DFT results

formula; symmetry; system; theory; remark; result
Y3MgRhPt2Zn2; Amm2; -; r2SCAN meta-GGA; -; computed band gap including spin-orbit coupling 0.00 eV
beta-Ga₂Se₃; -; Se vacancy, 4a site at (0.13, 0.41, 0.36); r2SCAN with HSE06 band edges; -; "unpaired electron count at charge +2 0.00; unpaired electron count at charge 0 0.00; unpaired electron count at charge -1 1; unpaired electron count at charge -2 0.00"
ZnHPO₄·H₂O(001) surface; P-1, no. 2; -; r2SCAN+rVV10; -; valence band maximum below the vacuum level 6.01 eV
Ti₂NbIn; Cmcm, no. 63; -; r2SCAN meta-GGA; -; "principal component of the electric field gradient at the titanium site 2.30 ×10²¹ V/m²; η of the EFG at Ti 0.30; absolute value of eQV_zz/h at the titanium nucleus 13.7 MHz; position of the highest-frequency peak in the titanium NQR spectrum 2.92 MHz; principal component of the electric field gradient at the niobium site 2.42 ×10²¹ V/m²; η of the EFG at Nb 0.44"
LaSbS₂Br₂; P2₁/c, no. 14; antisite Br on the S sublattice, on the 4e position, fractional coordinates 0.16, 0.07, 0.81; r2SCAN+rVV10 with HSE06 band edges; further charges may be stable; "unpaired electron count at charge +1 0.00; unpaired electron count at charge 0 1"
Mg3ZnO4; R-3m; +1.6% uniaxial strain along [1-100], other dimensions held; PET-MAD-S 1.6+D3(BJ) (machine-learned potential); -; "energy relative to the unstrained structure 2.587 meV/atom; uniaxial stress (+ tensile, − compressive) 5.352 GPa"
wurtzite BeO; -; defect pair of an O vacancy and Li replacing Be; PBE0; -; "complex binding energy (energy released on pairing) for Li_Be⁻¹ + V_O⁺² -> (Li_Be-V_O)⁺¹ 1.75 eV; complex binding energy (energy released on pairing) for Li_Be⁻¹ + V_O⁺¹ -> (Li_Be-V_O)⁰ 1.18 eV; complex binding energy (energy released on pairing) for Li_Be⁻¹ + V_O⁰ -> (Li_Be-V_O)⁻¹ 0.29 eV"
Al₄Sb₃As; R-3m, no. 166; at 3 GPa; DFT (PBEsol); -; near-Fermi-level density of states (DOS, window half-width ≈ 0.2 eV) 0.395 states/eV per atom
Cd₂Ge₂AsP₃(100) surface; C2, no. 5; -; r2SCAN meta-GGA; -; surface formation energy 0.76 J/m^2
ErPO₄; I4₁/amd, no. 141; C replacing O; r2SCAN with HSE06 band edges; further charges may be stable; free-to-bound emission linewidth at 300 K (hole capture in charge state -1) 0.73 eV
CuGeAsS; R3m; F on S's site, in the growth that favours it most; r2SCAN with HSE06 band edges; -; E_form (E_F at midgap) 0.96 eV
PbBrF (001) on BeTe (110); -; -; r2SCAN+rVV10; -; "separation work 0.158 J/m^2; shortest nearest-neighbour distance across the interface 3.72 angstrom; potential step due to the interface dipole 0.0295 eV"
Ag₂AuZn₅; I4/mmm, no. 139; -; r2SCAN meta-GGA; -; "elastic stiffness C11 152 GPa; elastic stiffness C12 74.9 GPa; elastic stiffness C13 109 GPa; elastic stiffness C33 117 GPa; elastic stiffness C44 58.6 GPa; elastic stiffness C66 33.7 GPa"
MgZn₂As₂; P-3m1, no. 164; electrons; r2SCAN + spin-orbit coupling; The undoped crystal's own electrons and holes change the coefficient by 10 μV/K or more up to 10¹⁸ per cm³ at 600 K and up to 10¹⁹ at 900 K, and the second set's often at heavier doping and lower temperature too. Those values hang on the gap, and on giving electrons and holes the same relaxation time. r2SCAN usually makes a gap too narrow. HSE06 gives these bands a gap of 0.58 eV; "Seebeck coefficient S at T = 300 K and doping concentration 1e+18 cm⁻³ -445 μV K⁻¹; Seebeck coefficient S at T = 300 K and doping concentration 1e+19 cm⁻³ -251 μV K⁻¹; Seebeck coefficient S at T = 300 K and doping concentration 1e+20 cm⁻³ -92 μV K⁻¹; Seebeck coefficient S at T = 300 K and doping concentration 1e+21 cm⁻³ -31 μV K⁻¹"
K₃Pu₂TiS₆; C2/m, no. 12; -; r2SCAN meta-GGA; -; formation enthalpy -1.83 eV atom⁻¹
ZnTe; F-43m; Cl on Te's site next to a vacancy of Te; HSE06 hybrid DFT; the host may rearrange around Cl_Te–v_Te(+1); "charge-state transition level (+3/+1) referenced to the VBM 0.57 eV; charge-state transition level (+3/+1) under the CBM 1.66 eV"
RhTeI; C2/m; -; r2SCAN+rVV10; -; "average Rh Bader charge -0.02 e; average Te Bader charge 0.23 e; average I Bader charge -0.21 e"
Na₃Fe₂SnO₆; C2, no. 5; -; r2SCAN+U; -; "density of states effective mass for electrons 15 m₀; effective density of states in the conduction band at 300 K 1.4e+21 per cm³; energy difference from the first conduction band to the next with the same spin 0.04 eV; valence band DOS mass 36 m₀; N_V (300 K) 5.5e+21 per cm³; valence-band separation E_v1 − E_v2 within the VBM spin channel 0.94 eV"
Sr₃SnSe; Pm-3m, no. 221; -; r2SCAN meta-GGA; -; bulk elastic modulus 31 GPa
Rb₂KRuF₆; C2/m, no. 12; -; r2SCAN meta-GGA; -; "E_hull 1 meV/atom; cohesive energy 4.02 eV atom⁻¹; mass density 3.97 g/cc"
rock-salt CrC; -; -; mBEEF; -; "near-Fermi-level density of states (DOS, window half-width ≈ 0.4 eV) 0.527 states/eV per atom; spin polarisation in the vicinity of the Fermi level 78.18 %; maximum site-projected spin moment 2.193 μB"
Ruddlesden-Popper SrGd₂Al₂O₇; -; -; r2SCAN meta-GGA; -; "E_hull 0.0 meV/atom; cohesive energy 6.58 eV atom⁻¹; mass density 6.96 g/cc"
LaY₃Pd₄; Pm, no. 6; -; r2SCAN meta-GGA; -; "ε_2 at 0.5 eV excluding the intraband (Drude) term 62; ε_2 at 0.75 eV excluding the intraband (Drude) term 46; ε_2 at 1 eV excluding the intraband (Drude) term 34; ε_2 at 1.25 eV excluding the intraband (Drude) term 24; ε_2 at 1.5 eV excluding the intraband (Drude) term 18; ε_2 at 2 eV excluding the intraband (Drude) term 16"
La₆AlSb₂; P-62m, no. 189; -; r2SCAN+rVV10; -; "rigidity modulus 24.7 GPa; Young's modulus 63.1 GPa; Poisson ratio 0.28; mass density 6.11 g/cc; modulus of hydrostatic compression 47.1 GPa; universal anisotropy index A^U 0.12"